formula, symmetry, theory, conventional cell volume (Z = 3) [Å³]
titania, P3121, DFT (PBE), 179.8